At the hybrid DFT (HSE06) level, BeO in F-43m shows a unit cell volume of 54.40 Å³, a number of formula units Z of 4 and a volume per atom of 6.800 Å³.
At the DFT (r2SCAN) level, Hf3ScN4 in Pm-3m shows a unit cell volume (8 atoms) of 91.94 Å³.
According to r2SCAN+U, Na2CoTeO6 in R3 has a unit cell volume (hexagonal axes) of 353.4 Å³ and a number of formula units Z of 3.
According to DFT (r2SCAN), BaGeO3 in P212121 has a conventional cell volume (Z = 4) of 341.4 Å³ and a volume per atom of 17.07 Å³.
According to HISS, Ta2CuPdAl2 in C2/m has a volume of the conventional unit cell of 178.5 Å³ and a number of atoms in the cell of 12.
At the PET-OMAD-S (machine-learned potential) level, PbSnZn2Te4 in No. 82 shows a volume of the conventional unit cell (Z = 2) of 554.4 Å³.
At the DFT (r2SCAN) level, Mn3Ge5Br16 in No. 8 shows a unit cell volume (Z = 2) of 1515 Å³.
According to MACE-MPA-0 (machine-learned potential), alpha-KHF2 in I4/mcm has a cell volume V of 231.0 Å³, a number of formula units Z of 4 and a volume per atom of 14.44 Å³.